With HSE06, we obtain for NaZr2VF11 (C2/m, no. 12) a largest sphere-integrated V moment magnitude of 2.28 μB.
With HSE06, we obtain for iron(II) niobate (Pbcn, no. 60) a largest sphere-integrated Fe moment magnitude of 3.49 μB. Measurements on it find an ordered moment of 3.87 μB (for Fe, 4.2 K).